First-principles data

According to r²SCAN, orthorhombic AgPtPS2 (space group Cmc21, no. 36) has a longitudinal piezoelectric e constant maximised over direction of 0.37 C m⁻², an unsigned hydrostatic piezo coefficient dh of 0.2 pC/N, a maximum k_t² of 0.4 % and a maximum e31,f of a clamped film of 0.69 C m⁻².